intermetallic Ti4PdHg (No. 123); DFT-r2SCAN; density of states within about 0.2 eV of the Fermi energy: 0.709 states/eV per atom
calcium tin antimonide CaSnSb2 (No. 140); DFT-HSE06; computed SOC-corrected band gap: 0.00 eV
Hf2Zr3S7Se3 (Cm); HSE06+D3; mean interlayer distance: 6.130 angstrom
Fm-3m LiI(100) on F-43m AlSb(110); r²SCAN+rVV10 with HSE06 band edges; valence-band edge of LiI above that of AlSb: -2.57 eV; conduction-band edge of LiI above that of AlSb: 0.837 eV
AlB2-type scandium diboride, neutral Sc vacancy defect, Sc-rich; DFT-r2SCAN; unrelaxed E_form: 5.38 eV; total moment difference (final − initial): 0.0 Bohr magnetons
MgMoN2 (P63/mmc), (10-11) surface, ending in Mg over Mo; DFT-r2SCAN; workfunction: 3.66 eV
intermetallic NpMn2 (No. 227); DFT-r2SCAN (remark: metallic, and in good metals electrons carry most of the heat); K/μ: 1.60; longitudinal sound velocity v_L: 3.31 km s⁻¹; transverse speed of sound: 1.93 km s⁻¹; v_m: 2.14 km s⁻¹; T_Debye: 247 K; theoretical minimum κ_L: 0.60 W/(m K)
NpSeF (P-6m2); r²SCAN shifted to the HSE06 gap; refractive index at 589 nm (E ⊥ c): 2.63; index of refraction along c at a wavelength of 589 nm: 2.50
Ni0.75Mg0.25Ta2O6 (No. 136), disordered solid solution; r²SCAN+U; mean magnitude of m_s(Ni) inside atomic spheres: 1.71 Bohr magnetons
cerium thorium oxide Ce3Th3O11 (No. 6); r²SCAN+U; total spin magnetic moment with spin-orbit coupling: 1.97 μB per formula unit
strontium hafnium cobalt arsenide SrHfCoAs2 (No. 119); DFT-PBEsol; cell volume per atom: 20.6 Å³ per atom
zirconium phosphite (No. 147); r²SCAN+rVV10; m*_DOS (electrons): 1.4 mₑ; N_c at 300 K: 4.2e+19 per cm³; energy separation to the next conduction band: 0.24 eV; m_h*: 2.8 mₑ; m*_DOS,h: 4.7 mₑ; N_v at 300 K: 2.5e+20 per cm³
Cd4HgS4Se (R3m); DFT-HSE06; lowest Γ-point phonon frequency excluding acoustic modes (imaginary reported as negative): 23.84 cm-1
ScTiCoRu (P4mm); DFT-r2SCAN; elastic shear modulus: 83.8 GPa; elastic modulus: 213 GPa; lateral contraction ratio ν: 0.27; ρ_calc: 7.05 g/cc; bulk modulus: 154 GPa; universal anisotropy: 0.28
calcium zirconium nitride CaZrN2 (No. 166), n-type carriers; r²SCAN + SOC (remark: The undoped crystal's own electrons and holes change the coefficient by 10 μV/K or more up to 10¹⁸ per cm³ at 900 K, and the second set's often at heavier doping and lower temperature too. Those values hang on the gap, and on giving electrons and holes the same relaxation time. r2SCAN usually makes a gap too narrow. HSE06 gives these bands a gap of 1.38 eV); 300 K Seebeck coefficient when doped to 1e+18 carriers per cubic centimeter: -472 μV K⁻¹; 300 K Seebeck coefficient when doped to 1e+19 carriers per cubic centimeter: -277 μV K⁻¹; 300 K Seebeck coefficient when doped to 1e+20 carriers per cubic centimeter: -109 μV K⁻¹; 300 K Seebeck coefficient when doped to 1e+21 carriers per cubic centimeter: -28 μV K⁻¹
beta-ruthenium tetraphosphide (No. 2), P vacancy defect, Wyck. 2i, x/a = 0.27, y/b = 0.43, z/c = 0.45; r²SCAN with HSE06 band edges (remark: further charges may be stable); photoluminescence linewidth at 300 K for recombination of a valence-band hole with the defect in charge state -1: 0.19 eV
ZnAlBS4 (No. 82), hole transport; HSE06 + SOC; 900 K Seebeck coefficient when doped to 1e+18 carriers per cubic centimeter: 823 μV K⁻¹; 900 K Seebeck coefficient when doped to 1e+19 carriers per cubic centimeter: 624 μV K⁻¹; 900 K Seebeck coefficient when doped to 1e+20 carriers per cubic centimeter: 426 μV K⁻¹; 900 K Seebeck coefficient when doped to 1e+21 carriers per cubic centimeter: 231 μV K⁻¹
zinc oxide, Ir at the Zn position; DFT-HSE06; (3+/2+) defect level above the top of the valence band: 0.38 eV; (3+/2+) defect level below the bottom of the conduction band: 2.15 eV; (+/0) defect level above the top of the valence band: 2.15 eV; (+/0) defect level below the bottom of the conduction band: 0.38 eV
zinc-blende ZnSe (F-43m), Cl on Se's site next to a vacancy of Se; DFT-r2SCAN; metastable (3+/2+) defect level above the top of the valence band: 0.96 eV
zirconium silver carbide Zr6AgC4 (No. 63); DFT-r2SCAN; free-carrier plasma frequency: 2.34 eV; RMS Fermi velocity: 2.89 ×10⁵ m/s; ρ_0λ product: 28.3 ×10⁻¹⁶ Ω m²; ħω_p,min: 1.61 eV; maximum plasma frequency: 2.85 eV; figure of merit ρλ along the optimal transport axis: 19.6 ×10⁻¹⁶ Ω m²
potassium silver lead fluoride KAgPbF6 (No. 149); DFT-PBEsol; lowest Γ-point phonon frequency excluding acoustic modes (imaginary reported as negative): 31.58 cm-1
(CO2)3(Cl2) (No. 167); DFT-r2SCAN; ρ_calc: 1.54 g/cc; decomposition energy (negative if stable): 35 meV atom⁻¹; cohesive energy (E_coh): 4.96 eV per atom
francium lithium chromium fluoride Fr2LiCr3F12 (No. 166); r²SCAN+U; μ_Cr: 2.37 Bohr magnetons
SiBi4Se7 (No. 164); rVV10; cell volume per atom: 28.5 Å³ per atom
GaGeH3CO3 (No. 163); r²SCAN+D4; net magnetization: 0.00 μ_B/atom
Hg3BeSe4 (I-42m); HSE06 + SOC; S (undoped, τ ∝ 1/DOS, 600 K): -593 μV K⁻¹; S (undoped, τ ∝ 1/DOS, 900 K): -384 μV K⁻¹
copper thiophosphate (No. 31), temperature: 300; Boltzmann equation in the hybrid HSE06; average lattice thermal conductivity at 300 K from the Boltzmann transport equation (HSE06): 3.44 W/(m K); average fractional linewidth Γ/ω at T = 300 K from the HSE06 phonon BTE: 4.32 %; relative coherence contribution to the lattice thermal conductivity at 300 K (BTE, HSE06): 4.83 %
AgIn3P2Se2 (No. 115), P-on-Se antisite defect, in the growth environment that most promotes this defect; r²SCAN+rVV10 with HSE06 band edges; formation energy E_f of the defect with charge +1 for a Fermi level at the top of the valence band: 0.97 eV; formation energy E_f of the defect with charge 0 for a Fermi level at the top of the valence band: 1.00 eV; formation energy E_f of the defect with charge -1 for a Fermi level at the top of the valence band: 1.47 eV
indium titanium sulfide InTi3S6 (No. 148); DFT-r2SCAN; absorption cross section per particle volume (C_abs/V) for a small sphere immersed in water, 400 to 700 nm: 16 μm²/μm³; absorption cross section per particle volume (C_abs/V) for a small sphere immersed in water, 700 to 1350 nm: 5.4 μm²/μm³
Ca3Ge2P4 (P21/c); HSE06 + SOC; thermopower S (undoped, T = 900 K): -181 μV K⁻¹
molybdenum nickel platinum nitride Mo3NiPtN (No. 198); DFT-r2SCAN; real part of the dielectric constant at a wavelength of 633 nm: 2.5; imaginary relative permittivity (2nk) at 633 nm: 41
P4/nmm SnO(001) on P21/m TiS3(001); r²SCAN+rVV10; work of separation: 0.28 J/m^2; shortest interatomic distance across the interface: 3.71 angstrom; interface dipole barrier: -0.96 eV